orthorhombic Ca2SrSiCl2 in Immm / r2SCAN+SOC / unit cell volume: 337.1 Å³ / number of atoms in the cell: 12
orthorhombic intermetallic OsPt5 in Cmmm / r2SCAN+rVV10 / unit cell volume: 178.8 Å³ / number of formula units Z: 2
hexagonal vanadium nitride V3N in P6322 / rMS-RPBEl / unit cell volume: 91.58 Å³ / number of atoms in the cell: 8
orthorhombic scandium indium aluminum nitride Sc2In3AlN6 in Amm2 / PET-MAD-S 1.6 (machine-learned potential) / unit cell volume: 276.2 Å³ / number of formula units Z: 2